Calculated properties

At the LDA level, face-centered cubic gold shows a conventional cell volume of 66.67 Å³ and a number of atoms in the cell of 4.

According to r2SCAN+rVV10, triclinic Si2Se3 (P1) has a conventional cell volume (20 atoms) of 559.8 Å³ and a volume per atom of 27.99 Å³.

At the r2SCAN level, orthorhombic Pb2OF2 (Cmmm) shows a conventional cell volume of 178.0 Å³ and a number of atoms in the cell of 10.

At the SevenNet-0 (machine-learned potential) level, cubic BNbO4 (F-43m) shows a conventional cell volume (Z = 4) of 448.0 Å³.

According to r2SCAN+rVV10, tetragonal PbSrF4 (P4/mmm) has a conventional cell volume of 99.00 Å³ and a number of atoms in the cell of 6.

According to r2SCAN+rVV10, cubic Hf3PSe3 (I4132) has a conventional cell volume (56 atoms) of 1172 Å³ and a volume per atom of 20.93 Å³.

According to rVV10, L12 TiPd3 (Pm-3m) has a conventional cell volume (Z = 1) of 61.72 Å³.

According to r2SCAN+rVV10, cubic PtPdNb6 (Pm-3) has a conventional cell volume of 137.3 Å³, a number of atoms in the cell of 8 and a volume per atom of 17.16 Å³.

According to PET-OMAD-S (machine-learned potential), rhombohedral CdAsP (R3m) has a conventional cell volume (hexagonal axes) of 180.8 Å³, a number of formula units Z of 3 and a volume per atom of 20.09 Å³.

According to PBE, orthorhombic BaSiN2 (Cmce) has a conventional cell volume (32 atoms) of 501.8 Å³.

According to r2SCAN+U, tetragonal PtNiBiO6 (P42nm) has a conventional cell volume (Z = 2) of 209.3 Å³.

According to rSCAN, L12 AuAg3 (Pm-3m) has a conventional cell volume of 69.07 Å³, a number of atoms in the cell of 4 and a volume per atom of 17.27 Å³.

At the GFN1-xTB (tight binding) level, orthorhombic PbSi3C4 (Pmm2) shows a conventional cell volume (Z = 1) of 99.56 Å³ and a volume per atom of 12.45 Å³.

According to r2SCAN, orthorhombic AlBeAsTe (Pmn21) has a conventional cell volume (Z = 2) of 182.3 Å³.

According to PET-OMat-S (machine-learned potential), orthorhombic Sn3CuAgAu7 (Imm2) has a conventional cell volume of 457.4 Å³ and a number of formula units Z of 2.

At the PBEsol level, orthorhombic SnHf2GeO8 (Cmmm) shows a conventional cell volume of 278.2 Å³ and a number of formula units Z of 2.

At the r2SCAN level, TiMoN2 (Pmm2) shows a conventional cell volume (4 atoms) of 39.27 Å³.

At the r2SCAN-L level, MnIrCoGe (F-43m) shows a conventional cell volume (Z = 4) of 210.4 Å³.

According to PBEsol, WIr2Al (P4/mmm) has a conventional cell volume of 56.15 Å³ and a number of atoms in the cell of 4.

According to MACE-MPA-0 (machine-learned potential), tetragonal zirconium germanate (ZrGeO4) (P-4m2) has a conventional cell volume of 66.26 Å³, a number of atoms in the cell of 6 and a volume per atom of 11.04 Å³.

At the SevenNet-0 (machine-learned potential) level, rhombohedral Ni3Eu (R-3m) shows a conventional cell volume (hexagonal axes, Z = 3) of 205.5 Å³.

At the PBE level, 1T-rhodium ditelluride shows a conventional cell volume of 78.54 Å³, a number of atoms in the cell of 3 and a volume per atom of 26.18 Å³.

According to HSE06, orthorhombic thallium lead iodide (TlPbI3) (Cmcm) has a conventional cell volume of 860.4 Å³, a number of formula units Z of 4 and a volume per atom of 43.02 Å³.

At the PBEsol level, KInSe2 (I4/mcm) shows a conventional cell volume of 444.2 Å³ and a number of formula units Z of 4.